Computed values

LiBa3RuNb4O15 in No. 26 by PBEsol+DMFT at 600 K, paramagnetic -> DMFT mass enhancement 1.71, DMFT Sommerfeld coefficient per mole of formula units 10.6 mJ/(mol K²), maximum DMFT instantaneous local moment √⟨m_z²⟩ 1.39 μB, maximum persistent local magnetic moment along one axis in the paramagnetic state (DMFT) 0.45 μB, DMFT-calculated electronic gap of the paramagnet 0.0 eV